{"formula": "monoclinic Ni3Sn4", "sg": "C2/m, monoclinic", "xc": "r2SCAN", "Ni 3d partial density of states at the Fermi level per eV per Ni atom": 0.39, "Sn 5s partial density of states at the Fermi level per eV per Sn atom": 0.057, "Sn 5p partial density of states at the Fermi level per eV per Sn atom": 0.29}
{"formula": "Ba2Pt4Ge3Sb", "sg": "P-4m2", "xc": "r2SCAN", "Ba 5d partial density of states at the Fermi level per eV per Ba atom": 0.46, "Pt 5d partial density of states at the Fermi level per eV per Pt atom": 0.34, "Ge 4s partial density of states at the Fermi level per eV per Ge atom": 0.071, "Ge 4p partial density of states at the Fermi level per eV per Ge atom": 0.58, "Sb 5s partial density of states at the Fermi level per eV per Sb atom": 0.042, "Sb 5p partial density of states at the Fermi level per eV per Sb atom": 0.38}